Simulation summary

TiNi2Cu (space group Pmmn) by r2SCAN => energy below which phonons contribute half of the electrical resistivity at 77 K 19 meV